Simulation summary

WNb$_{14}$Zr (space group No. 65); r²SCAN; interband imaginary permittivity ε″ at 0.5 eV 64; interband imaginary permittivity ε″ at 0.75 eV 18; interband imaginary permittivity ε″ at 1 eV 12; interband imaginary permittivity ε″ at 1.25 eV 13; interband imaginary permittivity ε″ at 1.5 eV 15; interband imaginary permittivity ε″ at 2 eV 17
Al$_2$InAg$_2$ (space group No. 127); r²SCAN; interband imaginary permittivity ε″ at 0.5 eV 63; interband imaginary permittivity ε″ at 0.75 eV 60; interband imaginary permittivity ε″ at 1 eV 67; interband imaginary permittivity ε″ at 1.25 eV 59; interband imaginary permittivity ε″ at 1.5 eV 48; interband imaginary permittivity ε″ at 2 eV 29
SnAuPdLa (space group No. 164); r²SCAN; interband imaginary permittivity ε″ at 0.5 eV 86; interband imaginary permittivity ε″ at 0.75 eV 35; interband imaginary permittivity ε″ at 1 eV 16; interband imaginary permittivity ε″ at 1.25 eV 8.9; interband imaginary permittivity ε″ at 1.5 eV 7.9; interband imaginary permittivity ε″ at 2 eV 11
Ag2Zn3Ga3 (space group C2/m); r²SCAN; interband imaginary permittivity ε″ at 3 eV 12; interband imaginary permittivity ε″ at 5 eV 2.5
Al$_4$PtNiY$_2$ (space group No. 38); r²SCAN; interband imaginary permittivity ε″ at 3 eV 11; interband imaginary permittivity ε″ at 5 eV 8.5
GaY$_3$C (space group No. 74); r²SCAN; interband imaginary permittivity ε″ at 0.5 eV 18; interband imaginary permittivity ε″ at 0.75 eV 17; interband imaginary permittivity ε″ at 1 eV 18; interband imaginary permittivity ε″ at 1.25 eV 20; interband imaginary permittivity ε″ at 1.5 eV 20; interband imaginary permittivity ε″ at 2 eV 16
Pt$_4$La$_2$Si$_3$Sb (space group No. 115); r²SCAN; interband imaginary permittivity ε″ at 3 eV 8.8; interband imaginary permittivity ε″ at 5 eV 8.6
PtBaGe$_3$ (space group No. 107); r²SCAN; interband imaginary permittivity ε″ at 3 eV 16; interband imaginary permittivity ε″ at 5 eV 7.9
GaAuSi (space group No. 12); r²SCAN; interband imaginary permittivity ε″ at 0.5 eV 40; interband imaginary permittivity ε″ at 0.75 eV 33; interband imaginary permittivity ε″ at 1 eV 31; interband imaginary permittivity ε″ at 1.25 eV 32; interband imaginary permittivity ε″ at 1.5 eV 32; interband imaginary permittivity ε″ at 2 eV 29
In$_3$Pt$_2$Ca$_3$ (space group No. 189); r²SCAN; interband imaginary permittivity ε″ at 3 eV 8.9; interband imaginary permittivity ε″ at 5 eV 4.4
AlAu$_2$ (space group No. 62); r²SCAN; interband imaginary permittivity ε″ at 3 eV 8.4; interband imaginary permittivity ε″ at 5 eV 3.9
SnAg$_8$Mg$_2$ (space group No. 12); r²SCAN; interband imaginary permittivity ε″ at 0.5 eV 134; interband imaginary permittivity ε″ at 0.75 eV 62; interband imaginary permittivity ε″ at 1 eV 31; interband imaginary permittivity ε″ at 1.25 eV 21; interband imaginary permittivity ε″ at 1.5 eV 15; interband imaginary permittivity ε″ at 2 eV 9.1
SnY$_2$N (space group No. 194); r²SCAN; interband imaginary permittivity ε″ at 0.5 eV 36; interband imaginary permittivity ε″ at 0.75 eV 31; interband imaginary permittivity ε″ at 1 eV 27; interband imaginary permittivity ε″ at 1.25 eV 22; interband imaginary permittivity ε″ at 1.5 eV 18; interband imaginary permittivity ε″ at 2 eV 12
MgY$_3$ (space group No. 123); r²SCAN; interband imaginary permittivity ε″ at 0.5 eV 57; interband imaginary permittivity ε″ at 0.75 eV 39; interband imaginary permittivity ε″ at 1 eV 29; interband imaginary permittivity ε″ at 1.25 eV 22; interband imaginary permittivity ε″ at 1.5 eV 17; interband imaginary permittivity ε″ at 2 eV 16
ScMgNiPt (space group F-43m); r²SCAN; interband imaginary permittivity ε″ at 3 eV 9.9; interband imaginary permittivity ε″ at 5 eV 7.0
Ru$_2$VSc (space group No. 123); r²SCAN; interband imaginary permittivity ε″ at 3 eV 21; interband imaginary permittivity ε″ at 5 eV 15
ZnRhBa (space group No. 187); r²SCAN; interband imaginary permittivity ε″ at 3 eV 15; interband imaginary permittivity ε″ at 5 eV 2.1
Sr6Si2ON (space group Fm-3m); r2SCAN+rVV10; interband imaginary permittivity ε″ at 3 eV 8.2; interband imaginary permittivity ε″ at 5 eV 5.3
AlAuHf$_2$ (space group No. 38); r²SCAN; interband imaginary permittivity ε″ at 0.5 eV 37; interband imaginary permittivity ε″ at 0.75 eV 28; interband imaginary permittivity ε″ at 1 eV 31; interband imaginary permittivity ε″ at 1.25 eV 29; interband imaginary permittivity ε″ at 1.5 eV 19; interband imaginary permittivity ε″ at 2 eV 14
Ag$_5$ScY$_4$ (space group No. 123); r²SCAN; interband imaginary permittivity ε″ at 3 eV 6.2; interband imaginary permittivity ε″ at 5 eV 5.6
Al$_9$Hf$_2$Sc (space group No. 123); r²SCAN; interband imaginary permittivity ε″ at 0.5 eV 57; interband imaginary permittivity ε″ at 0.75 eV 48; interband imaginary permittivity ε″ at 1 eV 26; interband imaginary permittivity ε″ at 1.25 eV 18; interband imaginary permittivity ε″ at 1.5 eV 14; interband imaginary permittivity ε″ at 2 eV 15
Zn$_5$Au$_2$Ni (space group No. 139); r²SCAN; interband imaginary permittivity ε″ at 0.5 eV 56; interband imaginary permittivity ε″ at 0.75 eV 52; interband imaginary permittivity ε″ at 1 eV 44; interband imaginary permittivity ε″ at 1.25 eV 22; interband imaginary permittivity ε″ at 1.5 eV 12; interband imaginary permittivity ε″ at 2 eV 14
Pt$_4$Pd (space group No. 71); r²SCAN; interband imaginary permittivity ε″ at 3 eV 11; interband imaginary permittivity ε″ at 5 eV 4.5
AlTiFe$_2$ (space group No. 123); r²SCAN; interband imaginary permittivity ε″ at 0.5 eV 27; interband imaginary permittivity ε″ at 0.75 eV 34; interband imaginary permittivity ε″ at 1 eV 30; interband imaginary permittivity ε″ at 1.25 eV 24; interband imaginary permittivity ε″ at 1.5 eV 21; interband imaginary permittivity ε″ at 2 eV 19